Task: estimate the r2SCAN result for HfPdSb [Pnma].
Answer: net moment per formula unit 0.00 μB

Q: What does HSE06 give for CoCs2S2 [Ibam] (remark: other calculations of this phase find no net moment)?
A: The magnetic moment per formula unit is 3.0 μB.

Task: estimate the r2SCAN result for TlZnPd2 [I4/mcm].
Answer: total magnetic moment 0.00 μB/formula unit

Q: What does MS2 give for Be10Mn4MgAs10 [C2/m]?
A: The magnetic moment is 0.00 μB/formula unit.